First-principles data

Task: estimate the r2SCAN result for CrNiRh2 in #123.
Answer: avg. Bader vol. (Cr) 9.7 Å^3, avg. Bader vol. (Ni) 11.1 Å^3 and avg. Bader vol. (Rh) 15.3 Å^3

Q: What does GW (G0W0@HSE06) give for Ba2GaGeN in #11?
A: The calculated direct band gap is 0.98 eV, the VBM quasiparticle weight Z is 0.75 and the quasiparticle renormalization factor Z at the CBM is 0.76.

Q: What does r2SCAN give for the (211) surface of Zr2Zn in I4/mmm?
A: The E_surf is 1.88 J m-2.

Q: What does r2SCAN+U give for Ca2CoF6 in #14?
A: The density-of-states mass of conduction electrons is 21 m_0, the 300 K effective density of conduction-band states N_C is 2.4e+21 cm^-3, the energy separation to the next conduction band of the same spin is 0.00 eV, the energy separation to the opposite-spin conduction band minimum is 1.19 eV, the hole DOS effective mass is 16 m_0 and the N_V (300 K) is 1.6e+21 cm^-3.

Q: What does r2SCAN+U+rVV10 give for RbNiAsBr6 in P312?
A: The m_e* (∥ ab) is 18 m_0 and the electron effective mass along the c axis is 15 m_0.

Q: What does r2SCAN give for Ti on Hf's site next to a vacancy of Hf in HfSiO4 in I41/amd (remark: the host may rearrange around Ti_Hf–v_Hf(+1))?
A: The transition level ε(+/0) measured from the VBM is 0.22 eV.

Q: What does HSE06 give for ordered Zn0.6Cd0.4S0.4Te0.6 in #8?
A: The calculated electronic band gap is 1.46 eV.

Task: estimate the PBEsol result for YMnSi in #129.
Answer: E_form -0.59 eV atom⁻¹

Q: What does r2SCAN give for Hf2Ir3In2 in R-3m?
A: The intensity reflection coefficient at 450 nm is 42 %, the intensity reflection coefficient at 550 nm is 45 %, the intensity reflection coefficient at 633 nm is 46 % and the intensity reflection coefficient at 650 nm is 47 %.

Q: What does r2SCAN with spin–orbit coupling give for Fe2NiGa in #123?
A: The local orbital moment on Ni for spin quantisation along the c axis is 0.020 Bohr magnetons and the Ni orbital magnetic moment (spin quantization axis along a) is 0.034 Bohr magnetons.

Q: What does r2SCAN give for La4Pt2O in #139?
A: The V_zz at the O nucleus is 3.19 ×10²¹ V/m², the η_Q(O) is 0.00, the O quadrupolar coupling magnitude is 1.98 MHz and the highest NQR transition frequency for O is 0.593 MHz.

Task: estimate the r2SCAN result for Ba2WN3 in #2 (at 600 K).
Answer: 50% quantile of the κ_L-weighted phonon frequency distribution 44 cm⁻¹ and 90% quantile of the κ_L-weighted phonon frequency distribution 130 cm⁻¹

Q: What does r2SCAN+U give for MnGaIrO6 in C2/c (at 600 K)?
A: The median mean free path (MFP) of heat-conducting phonons is 23 nm, the median speed of heat-carrying phonons is 3.1 km/s and the median τ_ph (heat carriers) is 6.6 ps.

Q: What does r2SCAN+U give for CsMnMo2O8 in #12?
A: The mean-field transition temperature T_MF is 14 K and the paramagnetic Curie–Weiss temperature is -10 K.

Task: estimate the r2SCAN result for Nb3Ir2B4 in Immm.
Answer: E_form -0.68 eV atom⁻¹

Task: estimate the r2SCAN+rVV10 result for Rb4ScPu3S8 in #166.
Answer: effective hole mass parallel to the ab plane 37 m_0

Q: What does r2SCAN give for CaSe2 in I4/mcm (at 300 K)?
A: The lattice thermal conductivity κ_L is 3.2 W m-1 K-1, the lattice contribution to thermal conductivity in the isotopically pure limit is 3.3 W m-1 K-1, the polycrystalline lattice thermal conductivity (100 nm grain size) is 2.5 W m-1 K-1, the lattice contribution to the thermal diffusivity is 2.0 mm²/s, the constant-volume heat capacity is 1.61 MJ/(m³ K) and the C_v-weighted anharmonic phonon linewidth as % of frequency is 2.3.

Task: estimate the G0W0+BSE result for osmium tetroxide in #15 (at 1.5 GPa).
Answer: energy of the first bright exciton 3.566 eV, onset energy of strong light absorption (abs. coeff. 10/μm) 4.617 eV, reflectivity R(λ = 589 nm) 8.596 % and RI at 589 nm 1.830

Q: What does r2SCAN+U give for Cs2CuPu3O12 in #2?
A: The mean atomic volume is 17.3 Å^3/atom.

Task: estimate the r2SCAN+rVV10 result for an In_{Si} center in LaZnSi in #194 (1 in 12).
Answer: electronic DOS in a window of about ±0.4 eV centered on the Fermi energy 0.591 states/eV per atom

Q: What does HSE06 give for a N_{Se} center in Th2Se5 in #60 (site 8d at 0.11 0.1 0.36)?
A: The transition level ε(0/-) measured from the VBM is 0.00 eV and the transition level ε(0/-) measured down from the CBM is 1.36 eV.

Task: estimate the r2SCAN+rVV10 result for AgBi2TaS6 in #4.
Answer: net spin moment 0.00 μ_B/atom

Q: What does r2SCAN+rVV10 give for Y8Ge3AsTe3 in #166?
A: The DOS at the Fermi level (SOC included) is 0.29 per eV per atom.

Task: estimate the r2SCAN result for Nb4Al in #69.
Answer: abs. cross section per particle volume (small sphere in water, 400–700 nm) 13 μm²/μm³ and abs. cross section per particle volume (small sphere in water, 700–1350 nm) 4.1 μm²/μm³

Task: estimate the PBEsol result for Al2NP in R3m (-4.5% biaxial strain in the (0001) plane).
Answer: mean atomic volume 14.0 Å^3/atom

Task: estimate the r2SCAN result for the BaPt (010) surface in #63.
Answer: E_vac − E_F 2.02 eV

Q: What does r2SCAN+rVV10 give for LiGaPo2 in #122?
A: The E_hull is 18 meV atom⁻¹, the cohesive energy is 2.87 eV atom⁻¹, the crystal density is 6.34 g/cm3 and the formation energy with SOC is -0.406 eV atom⁻¹.

Task: estimate the r2SCAN result for BaMnGe2S6 in C2/c.
Answer: mean Mn spin moment together with the spin it induces in its surroundings 5 Bohr magnetons

Task: estimate the HSE06 result for Ba3Hf2O7 in I4/mmm.
Answer: calculated electronic band gap 5.19 eV

Task: estimate the r2SCAN result for FeIr2Pt in #119.
Answer: ω_p 4.12 eV, root-mean-square Fermi velocity 3.82 ×10⁵ m/s, interconnect figure of merit ρλ 13.0 ×10⁻¹⁶ Ω m², smallest principal plasma frequency 4.01 eV, maximum plasma frequency 4.17 eV and resistivity scaling figure of merit ρλ for the best axis 11.8 ×10⁻¹⁶ Ω m²

Q: What does r2SCAN give for Eu2OsH6 in Fm-3m?
A: The shortest Os–H bond length is 1.73 Å and the shortest Eu–H bond length is 2.66 Å.

Task: estimate the r2SCAN result for Ba2(C3O3N3)(OCN) in #2 (at 300 K).
Answer: percentage ratio of third-order to harmonic forces under classical thermal sampling 13